crystal  symmetry  theory  magnetic moment on the zinc atom [μB]
Sc4ZnGeC2  #187  DFT-r2SCAN  0.19